Simulation summary

- Na3OCl in Pm-3m, Se on Cl's site: DD-RSH-CAM (remark: further charges may be stable) transition level above valence band (0/-1) 2.62 eV, transition level below conduction band (0/-1) 3.36 eV
- zirconium pyrophosphate in Pnnm, Sc$_\text{Zr}$: r²SCAN with HSE06 band edges (remark: further charges may be stable; The perfect crystal gains by a distortion that a defect or a carrier set off in another calculation, so it is probably unstable at 0 K, and these numbers are for the undistorted form) transition level above valence band (0/-1) 1.71 eV, transition level below conduction band (0/-1) 4.36 eV